First-principles data

| compound | space group | theory | remark | result |
|---|---|---|---|---|
| MnFePtNi | No. 47 | LDA | - | unit cell volume 47.10 Å³; number of atoms in the cell 4 |
| Sr3NiNb2O9 | No. 164 | r2SCAN | - | unit cell volume (15 atoms) 190.8 Å³ |
| Y4TaSbNb2O16 | C2 | SevenNet-0 (machine-learned potential) | - | unit cell volume (48 atoms) 610.8 Å³; volume per atom 12.72 Å³ |
| Cu2MoO4 | No. 141 | HSEsol | - | unit cell volume 414.1 Å³; number of atoms in the cell 28; volume per atom 14.79 Å³ |
| ordered Rb0.5Na0.5Mg0.5Zn0.5As | No. 25 | HSE06 | - | unit cell volume 156.3 Å³; number of atoms in the cell 6 |
| In3PSbAs | Pmm2 | r2SCAN | - | unit cell volume (Z = 2) 355.0 Å³ |
| CsCl-type YZn | - | PBEsol | - | unit cell volume (Z = 1) 43.64 Å³; volume per atom 21.82 Å³ |
| LaN2 | No. 225 | rSCAN | - | unit cell volume 198.3 Å³; number of formula units Z 4 |
| Ta2MoHg | No. 225 | LDA | - | unit cell volume (16 atoms) 273.1 Å³ |
| AgAl6 | No. 12 | PET-OMAD-S (machine-learned potential) | - | unit cell volume 226.6 Å³; number of formula units Z 2; volume per atom 16.19 Å³ |
| Ga2NP | No. 160 | PBE | - | unit cell volume (hexagonal axes, 12 atoms) 194.0 Å³; volume per atom 16.16 Å³ |
| MgZrO3 | No. 161 | HSE06 | - | unit cell volume (hexagonal axes, 30 atoms) 343.3 Å³; volume per atom 11.44 Å³ |
| Li2HgSn | No. 216 | PBEsol | - | unit cell volume 302.9 Å³; number of atoms in the cell 16 |
| CrIr3 | P63/mmc | SCAN+rVV10 | - | unit cell volume (Z = 2) 104.0 Å³ |
| AlGeTe | P-3m1 | r²SCAN+rVV10 | - | unit cell volume 337.6 Å³; number of atoms in the cell 12 |
| MoAl | No. 129 | PBEsol | - | unit cell volume 60.18 Å³; number of formula units Z 2; volume per atom 15.04 Å³ |
| BaZnIn6 | No. 123 | r2SCAN | - | unit cell volume 221.6 Å³; number of atoms in the cell 8; volume per atom 27.70 Å³ |
| double perovskite Ca2InTaO6 | - | r²SCANh | - | unit cell volume (20 atoms) 248.0 Å³ |
| TbCuGe | No. 187 | r2SCAN | - | unit cell volume (Z = 1) 58.32 Å³ |
| ordered Hf0.75Zr0.25N | No. 44 | PET-OMat-S (machine-learned potential) | - | unit cell volume 189.3 Å³; number of atoms in the cell 16 |
| half-Heusler MnNiSb | F-43m | r2SCAN | - | unit cell volume 204.4 Å³; number of atoms in the cell 12 |
| GaTaO4 | No. 12 | r2SCAN | - | unit cell volume 301.6 Å³; number of formula units Z 4 |
| ZrSnGeSiO8 | No. 6 | PBEsol | - | unit cell volume (Z = 1) 126.3 Å³ |
| YScInN3 | No. 44 | HSE06 | - | unit cell volume 153.7 Å³; number of formula units Z 2 |
| Mg2Ga | No. 194 | LDA | - | unit cell volume (Z = 2) 121.0 Å³ |
| LaGa3Al2 | No. 164 | PBEsol | - | unit cell volume (Z = 1) 117.5 Å³ |
| rutile ZnF2 | No. 136 | PBEsol | doubtful | unit cell volume 69.96 Å³; number of formula units Z 2 |
| Ag2HgSnTe4 | I-4 | r²SCAN+rVV10 | - | unit cell volume (Z = 2) 534.2 Å³; volume per atom 33.39 Å³ |
| MgHgH3F | No. 38 | PW91 | - | unit cell volume 146.1 Å³; number of atoms in the cell 12 |
| MnCo2Al | Fm-3m | MACE-MPA-0 (machine-learned potential) | - | unit cell volume (16 atoms) 187.3 Å³; volume per atom 11.70 Å³ |
| Au2ZnGeSe4 | No. 82 | MS0 | - | unit cell volume 386.9 Å³; number of atoms in the cell 16 |
| Rb2PuI2Br4 | No. 12 | r²SCAN+U | - | unit cell volume (Z = 2) 731.3 Å³ |